DFT results

formula & space group & system & theory & remark & result \\
\hline
Ba3In2(PO4)4 & P21/c & holes & r2SCAN+SOC & The holes are so heavy that they may hop rather than move in bands, which the calculation assumes & 600 K Seebeck coefficient when doped to 1e+18 carriers per cubic centimeter 780 μV K⁻¹; 600 K Seebeck coefficient when doped to 1e+19 carriers per cubic centimeter 582 μV K⁻¹; 600 K Seebeck coefficient when doped to 1e+20 carriers per cubic centimeter 383 μV K⁻¹; 600 K Seebeck coefficient when doped to 1e+21 carriers per cubic centimeter 184 μV K⁻¹ \\
HfRh$_3$Sc$_2$Si$_3$ & Amm2, #38 & - & r2SCAN & - & principal EFG component V$_{zz}$ at the Sc site -0.57 ×10²¹ V/m²; asymmetry parameter of the electric field gradient at Sc 0.11; abs(C$_Q$) for Sc 3.05 MHz; highest Sc NQR frequency 0.653 MHz; principal EFG component V$_{zz}$ at the Hf site 2.72 ×10²¹ V/m²; asymmetry parameter of the electric field gradient at Hf 0.06 \\